Simulation summary

| Compound | Space group | Method | Result |
|---|---|---|---|
| BaSrLaBiO6 | P-1 | r2SCAN+rVV10 | cell volume V (20 atoms) 326.8 Å³ |
| Ni$_{2}$La$_{2}$Sr$_{2}$TlO$_{9}$ | Fmm2 | r2SCAN meta-GGA | conventional cell volume 864.0 Å³; number of atoms in the cell 64; volume per atom 13.50 Å³ |
| AgV$_{5}$ | P2/m | r2SCAN meta-GGA | unit cell volume 83.18 Å³; number of formula units Z 1; volume per atom 13.86 Å³ |
| Ga$_{2}$Ru | Fddd | PET-MAD-S 1.6 (machine-learned potential) | volume of the unit cell (24 atoms) 334.7 Å³; volume per atom 13.95 Å³ |